First-principles data

Compound & Symmetry & System & Functional & Remark & Result \\
\hline
tetragonal STO & - & Mg incorporated on the Ti sublattice (Mg$_\text{Ti}$) & HSE06 & sensitive to the host's soft mode; the perfect host can distort, which the reference lacks; the host may rearrange around Mg_Ti(0) & transition level (2−/0) above E$_{v}$ 0.69 eV; transition level (2−/0) below E$_{c}$ 2.70 eV \\
Bi2Mg4O9 & P-3c1 & N on O's site, site 6f at 0.3 0 0.25 & HSE06 & - & triple donor level (2+/3+) above E$_{v}$ 1.39 eV; triple donor level (2+/3+) below E$_{c}$ 1.46 eV; acceptor ionization energy (−/0) 2.11 eV; acceptor level (−/0) below E$_{c}$ 0.74 eV \\
Ca$_{2}$GeSiN$_{4}$ & #82 & vacancy on the N sublattice (V$_\text{N}$) & HSE06 & - & triple donor level (2+/3+) above E$_{v}$ 0.86 eV; triple donor level (2+/3+) below E$_{c}$ 4.15 eV; double donor level (+/2+) above E$_{v}$ 0.98 eV; double donor level (+/2+) below E$_{c}$ 4.03 eV; donor level (0/+) above E$_{v}$ 3.17 eV; donor ionization energy (0/+) 1.83 eV \\
Ca$_{2}$TiSnSi$_{2}$O$_{10}$ & #2 & vacancy on the Si sublattice (V$_\text{Si}$) & r2SCAN with HSE06 band edges & further charges may be stable & triple donor level (2+/3+) above E$_{v}$ 1.25 eV; triple donor level (2+/3+) below E$_{c}$ 3.80 eV; double donor level (+/2+) above E$_{v}$ 1.77 eV; double donor level (+/2+) below E$_{c}$ 3.28 eV; donor level (0/+) above E$_{v}$ 2.07 eV; donor ionization energy (0/+) 2.97 eV \\
molybdenum(VI) oxide & #176 & Li at an interstitial site (Li$_\text{i}$) & DD-RSH-CAM & further charges may be stable & donor level (0/+) above E$_{v}$ 4.87 eV; donor ionization energy (0/+) 1.15 eV \\
SrBiO$_{2}$Br & #63 & vacancy on the Sr sublattice (V$_\text{Sr}$) & DD-RSH-CAM & further charges may be stable & transition level (2+/4+) above E$_{v}$ 0.24 eV; transition level (2+/4+) below E$_{c}$ 5.03 eV; transition level (2−/2+) above E$_{v}$ 1.60 eV; transition level (2−/2+) below E$_{c}$ 3.67 eV \\
Cd$_{2}$SnSiP$_{4}$ & #82 & Li incorporated on the Cd sublattice (Li$_\text{Cd}$), 2c (0, 0.5, 0.25) & r2SCAN with HSE06 band edges & - & acceptor ionization energy (−/0) 0.03 eV; acceptor level (−/0) below E$_{c}$ 1.92 eV \\
h-boron nitride & #194 & Al incorporated on the B sublattice paired with a B-on-N antisite (Al$_\text{B}$–B$_\text{N}$) & r²SCAN & - & double donor level (+/2+) above E$_{v}$ 0.19 eV; donor level (0/+) above E$_{v}$ 1.18 eV; acceptor ionization energy (−/0) 2.96 eV; double acceptor level (2−/−) above E$_{v}$ 4.20 eV \\